With LDA, we obtain for a nanosheet of TeAsCl (P3m1, trigonal) (2-layer) (remark: doubtful) a surface ionization potential (IP) of 4.06 eV. With mTASK, we obtain for a nanosheet of HfSnPtSe6 an ionization potential (IP) of 6.06 eV. With r2SCAN+rVV10, we obtain for a sheet of CaSn2S5 (Pmmn) (2 layers) a surface ionization potential (IP) of 6.59 eV. With HSE06, we obtain for the (101) surface of BeZnSi2P4 (I-4) (ending in half a plane of Zn over P, from the bulk band edges) a surface ionization potential (IP) of 5.78 eV. Calculations on the (110) face of BiCuI4 (P4122, tetragonal) with r2SCAN yield a surface ionization potential (IP) of 5.81 eV. With r2SCAN+U, we obtain for the (001) surface of Sr3ZnCoO6 (C2/c) (ending in O over Co, from the bulk band edges) a surface ionization potential (IP) of 6.25 eV. Calculations on the (110) face of Lu2CdSe4 (Imma, orthorhombic) with r2SCAN+rVV10 yield a surface ionization potential (IP) of 5.79 eV. With r2SCAN, we obtain for the (100) surface of Li5CuO4 (C2/m) (6.7 Å film) a surface ionization potential (IP) of 5.69 eV. With HSE06, we obtain for the (100) face of distrontium diborate (P21/c, monoclinic) (outermost layer O, subsurface Sr and O, from the bulk band edges) a surface ionization potential (IP) of 5.75 eV. With optB86b-vdW, we obtain for the (100) face of CuIrS2 (C2/m, monoclinic) (film 11.7 angstroms in thickness) a surface ionization potential (IP) of 4.21 eV. With TASK, we obtain for the (110) face of wolframite-type magnesium molybdate (film 10.9 angstroms in thickness) a surface ionization potential (IP) of 7.97 eV. Calculations on the (100) face of Cu2Mg(PO4)2 (P1, triclinic) (outermost layer half a plane of Cu, subsurface O, O and Mg, from the bulk band edges) with r2SCAN yield a surface ionization potential (IP) of 6.81 eV. With r2SCAN, we obtain for the (100) face of Bi2MoO6 (Pca21, orthorhombic) (outermost layer O, subsurface half a plane of O, Mo, 2 Bi, half a plane of O and 3 O, from the bulk band edges) a surface ionization potential (IP) of 6.27 eV. With r2SCAN+rVV10, we obtain for the (0001) face of Ca2AsI (R-3m, rhombohedral) a surface ionization potential (IP) of 4.95 eV. Calculations on the (105) face of Ba2Fe2OS2F2 (I4/mmm, tetragonal) with r2SCAN yield a surface ionization potential (IP) of 3.26 eV. With r2SCAN+D4+SOC, we obtain for the (010) face of AgCuO2 (P21/c, monoclinic) (film 6.5 angstroms in thickness) a surface ionization potential (IP) of 5.29 eV.